Simulation summary

Ag2 Al2 La1 in I4/mmm
functional: PBEsol
cell volume V: 209.0 Å³
number of formula units Z: 2

Ge2 Si1 Sn1 Te8 in P-4
functional: PBEsol
unit cell volume: 399.2 Å³
number of formula units Z: 1
volume per atom: 33.26 Å³

Bi1 In2 La1 in P4/mmm
functional: PBEsol
cell volume: 109.9 Å³
number of atoms in the cell: 4

Pt2 Se5 Te1 Ti1 in Cm
functional: r²SCAN+D3(BJ)
volume of the conventional unit cell (18 atoms): 418.3 Å³
volume per atom: 23.24 Å³

alpha-SnO in P4/nmm
functional: r²SCAN+rVV10
conventional cell volume: 68.01 Å³
number of atoms in the cell: 4

Ir4 Mg3 V1 in P4/mmm
functional: r2SCAN
unit-cell volume (8 atoms): 115.6 Å³

YMg5Pd2 in Immm
functional: r2SCAN
unit-cell volume: 337.0 Å³
number of formula units Z: 2

Cr2 La1 O6 Y1 in P4/mmm
functional: PBE
remark: not the ground state
volume of the conventional unit cell (Z = 1): 114.9 Å³